Computed values

- RuPtAgAl3 (Amm2, No. 38), using the RuPtCuAl3 cell parameters: PBEsol electron-phonon coupling strength λ 0.509, electron mean free path (EMFP) at room temperature 4.552 nm
- ZrHf3C4 (Cmmm): r2SCAN electron-phonon coupling strength λ 0.193, electron mean free path (EMFP) at room temperature 22.47 nm